Calculated properties

Cu2TlAlSe2S2 (No. 1) | HSE | unit-cell volume 176.5 Å³ | number of atoms in the cell 8 | volume per atom 22.06 Å³
V2CSe2 (R-3m) | HSE06+D3(BJ) | unit-cell volume (hexagonal axes) 207.7 Å³ | number of formula units Z 3 | volume per atom 13.85 Å³
Pd3Au2Ga8 (Cmmm) | r²SCAN | unit-cell volume (26 atoms) 450.1 Å³
Sn2Si3 (No. 12) | r²SCAN | unit-cell volume 507.2 Å³ | number of atoms in the cell 20 | volume per atom 25.36 Å³